DFT-r2SCAN run on Ba2AgSn7 intermetallic (space group P-4m2, #115) finished: ΔE_hull = 101 meV atom⁻¹, crystal binding energy relative to isolated atoms = 3.31 eV per atom, DOS at EF = 0.37 per eV per atom, Sommerfeld parameter γ from the bare DOS at EF = 8.8 mJ/(mol K²), ρ = 6.42 g/cm3, formation energy per atom including spin-orbit coupling = -0.330 eV per atom
DFT-r2SCAN run on calcium gold silicide (Ca3Au8Si3) (space group C2/m, #12) finished: ΔE_hull = 44 meV atom⁻¹, crystal binding energy relative to isolated atoms = 3.94 eV per atom, DOS at EF = 0.35 per eV per atom, Sommerfeld parameter γ from the bare DOS at EF = 11.6 mJ/(mol K²), ρ = 10.86 g/cm3, formation energy per atom including spin-orbit coupling = -0.551 eV per atom
r2SCAN+U run on nickel cobalt chromium oxide (NiCoCrO4) (space group P4122, #91) finished: CV,m at 50 K = 10.5 J/(mol K), CV,m at 100 K = 42.0 J/(mol K), CV,m at 200 K = 100.1 J/(mol K), CV,m at 298 K = 131.6 J/(mol K), CV,m at 600 K = 161.7 J/(mol K), CV,m at 1000 K = 169.4 J/(mol K)
DFT-r2SCAN run on gold aluminum germanide (Au6Al2Ge) (space group C2/m, #12) finished: ΔE_hull = 72 meV atom⁻¹, crystal binding energy relative to isolated atoms = 3.67 eV per atom, DOS at EF = 0.28 per eV per atom, Sommerfeld parameter γ from the bare DOS at EF = 5.94 mJ/(mol K²), ρ = 13.31 g/cm3, formation energy per atom including spin-orbit coupling = -0.166 eV per atom
r2SCAN+U run on calcium magnesium vanadium oxide (CaMg30VO32) (space group P4/mmm, #123) finished: CV,m at 50 K = 32 J/(mol K), CV,m at 100 K = 269 J/(mol K), CV,m at 200 K = 870 J/(mol K), CV,m at 298 K = 1184 J/(mol K), CV,m at 600 K = 1472 J/(mol K), CV,m at 1000 K = 1549 J/(mol K)
r2SCAN+rVV10 run on rubidium sodium neptunium sulfide (Rb4NaNp3S8) (space group R-3m, #166) finished: ΔE_hull = 14 meV atom⁻¹, crystal binding energy relative to isolated atoms = 4.51 eV per atom, DOS at EF = 0.25 per eV per atom, Sommerfeld parameter γ from the bare DOS at EF = 9.6 mJ/(mol K²), ρ = 4.97 g/cm3, formation energy per atom including spin-orbit coupling = -1.761 eV per atom
DFT-r2SCAN run on potassium molybdenum selenide (KMo3Se3) (space group P63/m, #176) finished: ΔE_hull = 0.0 meV atom⁻¹, crystal binding energy relative to isolated atoms = 4.46 eV per atom, DOS at EF = 0.01 per eV per atom, Sommerfeld parameter γ from the bare DOS at EF = 0.14 mJ/(mol K²), ρ = 5.71 g/cm3
r2SCAN+rVV10 run on Ba2SrPt intermetallic (space group Cmcm, #63) finished: ΔE_hull = 63 meV atom⁻¹, crystal binding energy relative to isolated atoms = 3.61 eV per atom, DOS at EF = 0.66 per eV per atom, Sommerfeld parameter γ from the bare DOS at EF = 6.16 mJ/(mol K²), ρ = 5.58 g/cm3, formation energy per atom including spin-orbit coupling = -0.449 eV per atom
self-consistent phonons (a learned potential corrected by r2SCAN, on DFT's structure as the potential relaxed it when warm) run on Ag2CuAsO4 (space group P1, #1) finished: SCPH vibrational entropy S_vib at 300 K (r2SCAN-corrected potential) = 231.2 J/(mol K), SCPH phonon free energy at 300 K using a machine-learned potential corrected to r2SCAN = 5.6 meV atom⁻¹, volume at 300 K from SCPH with an r2SCAN-corrected machine-learned potential = 13.68 Å^3/atom, σ^A (300 K, SCPH, r²SCAN-corrected ML potential) = 0.268
PBEsol+DMFT run on Ti4C2O (space group C2/m), (001) surface, 4.6 Å film finished: electronic specific-heat coefficient γ = 10.997 mJ/(mol K²)
DFT-r2SCAN run on scandium ruthenium arsenide (ScRuAs) (space group P-62m, #189) finished: ΔE_hull = 0.0 meV atom⁻¹, crystal binding energy relative to isolated atoms = 5.46 eV per atom, DOS at EF = 0.31 per eV per atom, Sommerfeld parameter γ from the bare DOS at EF = 2.22 mJ/(mol K²), ρ = 7.57 g/cm3
DFT-r2SCAN run on AgSb2S4 (space group C2/c, #15) finished: ΔE_hull = 81 meV atom⁻¹, crystal binding energy relative to isolated atoms = 3.00 eV per atom, DOS at EF = 0.35 per eV per atom, Sommerfeld parameter γ from the bare DOS at EF = 5.74 mJ/(mol K²), ρ = 4.67 g/cm3, formation energy per atom including spin-orbit coupling = -0.169 eV per atom
PBEsol+DMFT run on CoPdAu2Sn4 intermetallic (space group C2/m, #12), (100) in-plane biaxial strain of -1.6% finished: electronic specific-heat coefficient γ = 12.288 mJ/(mol K²)
PBEsol+DMFT run on TiMo2S4Se2 (space group P-3m1, #164) finished: electronic specific-heat coefficient γ = 7.398 mJ/(mol K²)
DFT-r2SCAN run on europium manganese arsenide (EuMn2As2) (space group P-3m1, #164) finished: ΔE_hull = 0.0 meV atom⁻¹, crystal binding energy relative to isolated atoms = 3.82 eV per atom, DOS at EF = 0.16 per eV per atom, Sommerfeld parameter γ from the bare DOS at EF = 1.85 mJ/(mol K²), ρ = 6.16 g/cm3
DFT-r2SCAN run on CrPt4CuGa2 intermetallic (space group P4/mmm, #123) finished: ΔE_hull = 33 meV atom⁻¹, crystal binding energy relative to isolated atoms = 5.00 eV per atom, DOS at EF = 0.43 per eV per atom, Sommerfeld parameter γ from the bare DOS at EF = 8.08 mJ/(mol K²), ρ = 15.02 g/cm3, formation energy per atom including spin-orbit coupling = -0.496 eV per atom